Calculated properties

Compound	Space group	Method	Result
BaBi2Mo4O16	C2/c	r²SCAN	electrons per atom (filled shells, Mo 4d) 3.4; band centre from the valence band top (filled shells, Mo 4d) -3.99 eV; electrons per atom (filled shells, O 2p) 4.8; band centre from the valence band top (filled shells, O 2p) -2.38 eV
Sc2MgTiN	P4/mmm	r²SCAN	electrons per atom (filled shells, Sc 3d) 1.9; band centre from the Fermi level (filled shells, Sc 3d) -1.53 eV; electrons per atom (filled shells, Ti 3d) 2.8; band centre from the Fermi level (filled shells, Ti 3d) -1.41 eV; electrons per atom (filled shells, N 2p) 4.3; band centre from the Fermi level (filled shells, N 2p) -4.48 eV
AgGe2As3	Cc	r²SCAN	electrons per atom (filled shells, Ag 4d) 9.8; band centre from the Fermi level (filled shells, Ag 4d) -4.64 eV; electrons per atom (filled shells, Ge 4s) 1.4; band centre from the Fermi level (filled shells, Ge 4s) -9.70 eV; electrons per atom (filled shells, Ge 4p) 2.4; electrons per atom (filled shells, As 4s) 1.6
MoCo8	I4/mmm	r²SCAN	electrons per atom (filled shells, Mo 4d) 5.5; band centre from the Fermi level (filled shells, Mo 4d) -3.28 eV; electrons per atom (filled shells, Co 3d) 7.7; band centre from the Fermi level (filled shells, Co 3d) -2.88 eV
NiCo3(PO4)4	Pm	r2SCAN+U	electrons per atom (filled shells, O 2p) 5.0; band centre from the valence band top (filled shells, O 2p) -2.99 eV
Fe2Ni9Zn	P4/mmm	r²SCAN	electrons per atom (filled shells, Fe 3d) 6.6; band centre from the Fermi level (filled shells, Fe 3d) -3.65 eV; electrons per atom (filled shells, Ni 3d) 8.8; band centre from the Fermi level (filled shells, Ni 3d) -2.25 eV; electrons per atom (filled shells, Zn 3d) 10; band centre from the Fermi level (filled shells, Zn 3d) -7.32 eV
LaAcTh2Sb4	P2/m	r2SCAN+rVV10	electrons per atom (filled shells, Th 6d) 2.7; electrons per atom (filled shells, Th 5f) 0.5; band centre from the Fermi level (filled shells, Th 5f) -1.80 eV; electrons per atom (filled shells, Sb 5s) 1.5; band centre from the Fermi level (filled shells, Sb 5s) -9.41 eV; electrons per atom (filled shells, Sb 5p) 3.7
Ta6NbPd	Cmmm	r²SCAN	electrons per atom (filled shells, Ta 5d) 4.0; band centre from the Fermi level (filled shells, Ta 5d) -1.89 eV; electrons per atom (filled shells, Nb 4d) 4.4; band centre from the Fermi level (filled shells, Nb 4d) -1.81 eV; electrons per atom (filled shells, Pd 4d) 9.0; band centre from the Fermi level (filled shells, Pd 4d) -4.10 eV
PrCuSb2	P4/nmm	r²SCAN	electrons per atom (filled shells, Sb 5p) 3.6; band centre from the Fermi level (filled shells, Sb 5p) -2.95 eV
FrLiCdPo2	I-4m2	r2SCAN+rVV10	electrons per atom (filled shells, Cd 4d) 10; band centre from the valence band top (filled shells, Cd 4d) -8.35 eV; electrons per atom (filled shells, Po 6p) 5.1; band centre from the valence band top (filled shells, Po 6p) -1.41 eV
CeZrN2Te	P21/m	r²SCAN	electrons per atom (filled shells, Ce 5d) 1.7; band centre from the valence band top (filled shells, Ce 5d) -3.41 eV; electrons per atom (filled shells, Ce 4f) 1.0; band centre from the valence band top (filled shells, Ce 4f) -1.88 eV; electrons per atom (filled shells, Zr 4d) 2.1; band centre from the valence band top (filled shells, Zr 4d) -3.50 eV
Sc5HfIn6	Immm	r²SCAN	electrons per atom (filled shells, In 5p) 2.4; band centre from the Fermi level (filled shells, In 5p) -2.71 eV
RbNpBr6	C2/m	r2SCAN+rVV10	electrons per atom (filled shells, Rb 4p) 6.0; band centre from the valence band top (filled shells, Rb 4p) -9.97 eV; electrons per atom (filled shells, Np 6d) 2.5; electrons per atom (filled shells, Np 5f) 3.8; band centre from the valence band top (filled shells, Np 5f) -1.25 eV; electrons per atom (filled shells, Br 4p) 5.2
NbVGaC	P63mc	r²SCAN	electrons per atom (filled shells, Nb 4d) 4.1; band centre from the Fermi level (filled shells, Nb 4d) -3.24 eV; electrons per atom (filled shells, V 3d) 3.8; band centre from the Fermi level (filled shells, V 3d) -2.60 eV; electrons per atom (filled shells, Ga 4s) 1.1; band centre from the Fermi level (filled shells, Ga 4s) -6.46 eV
C10H16CoN2O4S4	P21/c	r2SCAN+rVV10	electrons per atom (filled shells, C 2p) 2.7; band centre from the valence band top (filled shells, C 2p) -6.03 eV; electrons per atom (filled shells, O 2p) 4.6; band centre from the valence band top (filled shells, O 2p) -4.91 eV; electrons per atom (filled shells, S 3p) 4.0; band centre from the valence band top (filled shells, S 3p) -3.59 eV
CsTl5Bi2	Immm	r2SCAN+rVV10	electrons per atom (filled shells, Cs 5p) 5.9; band centre from the Fermi level (filled shells, Cs 5p) -9.85 eV; electrons per atom (filled shells, Tl 6s) 1.7; band centre from the Fermi level (filled shells, Tl 6s) -5.70 eV; electrons per atom (filled shells, Tl 6p) 1.5; electrons per atom (filled shells, Bi 6s) 1.7